Calculated properties

formula & symmetry & functional & volume [Å³ per atom] \\
\hline
CuIn5Te8 & C2 & r2SCAN+rVV10 & 34 \\